Simulation summary

When B₂AsSb [R3m, No. 160] is calculated with r²SCAN, the unit cell volume (hexagonal axes) is 191.4 Å³ and the number of atoms in the cell is 12.

When NbAg₄ [C2/m, No. 12] is calculated with PET-OMat-S (machine-learned potential), the unit-cell volume is 178.0 Å³ and the number of formula units Z is 2.

We ran r²SCAN on Ag₃SbTe₄ [I-42m, No. 121] and found that its unit cell volume is 531.7 Å³ and its number of atoms in the cell is 16.

We ran r²SCAN on BaSn2S5 [Pccn] and found that its volume of the unit cell is 838.4 Å³ and its number of formula units Z is 4.

When Nb8Mo [I4/mmm] is calculated with HSE12s, the conventional cell volume (18 atoms) is 315.1 Å³.

We ran HSE06 on LaN₂ [Fm-3m, No. 225] and found that its unit cell volume (12 atoms) is 196.2 Å³.

We ran r²SCAN on NaLi7Mg48Sc8O64 [I4/mmm] and found that its cell volume is 2406 Å³ and its number of atoms in the cell is 256.

We ran PBE on RuCu₂Al₆ [Fmmm, No. 69] and found that its conventional cell volume is 597.5 Å³ and its number of atoms in the cell is 36.

We ran HSE06 on Ca2Cu2In [Immm] and found that its conventional cell volume is 230.9 Å³ and its number of formula units Z is 2.

When Mg₂ZrN₂ [P-3m1, No. 164] is calculated with PET-OMat-S (machine-learned potential), the volume of the conventional unit cell is 69.33 Å³, the number of formula units Z is 1 and the volume per atom is 13.87 Å³.

When K2AgCoCl6 [P-3m1] is calculated with r²SCAN, the cell volume is 264.8 Å³ and the number of formula units Z is 1.

We ran r²SCAN+rVV10 on BiCrO3 [R3c] and found that its cell volume (hexagonal axes, 30 atoms) is 352.5 Å³.

When U3Ru2NiAl3 [P-62m] is calculated with MACE-MPA-0 (machine-learned potential), the unit-cell volume (Z = 1) is 162.6 Å³.

When tricopper silicide (Cu₃Si) [P6₃/mmc, No. 194] is calculated with r²SCAN+rVV10, the cell volume V is 92.53 Å³ and the number of formula units Z is 2.

We ran vdW-DF-cx on HoRh [Pm-3m] and found that its conventional cell volume (2 atoms) is 37.96 Å³.

When FeThI4Cl2 [C2/c] is calculated with r²SCAN+U, the unit cell volume is 1317 Å³, the number of formula units Z is 4 and the volume per atom is 41.17 Å³.

We ran r²SCAN on LaCo2PbSi [I4mm] and found that its volume of the unit cell (Z = 2) is 188.9 Å³.

When Pb₂Mg₂SSe₃ [P3m1, No. 156] is calculated with PET-OMAD-S (machine-learned potential), the unit-cell volume (8 atoms) is 243.5 Å³.

We ran TM on ZrHfSi [I4/mmm, No. 139] and found that its volume of the conventional unit cell (12 atoms) is 226.5 Å³.

We ran r²SCAN+rVV10 on Ba2PdH4 [P21/m] and found that its unit-cell volume (Z = 2) is 242.6 Å³.

We ran r²SCAN+rVV10 on KSrTaTcO₆ [F-43m, No. 216] and found that its conventional cell volume is 500.0 Å³ and its number of formula units Z is 4.

We ran r²SCAN+rVV10 on BaMgIn₃ [I-4m2, No. 119] and found that its conventional cell volume is 290.0 Å³, its number of atoms in the cell is 10 and its volume per atom is 29.00 Å³.

We ran PBEsol on MgTaCu₄ [F-43m, No. 216] and found that its cell volume (24 atoms) is 324.0 Å³.

We ran PBE on B1 strontium oxide and found that its cell volume is 141.3 Å³ and its number of formula units Z is 4.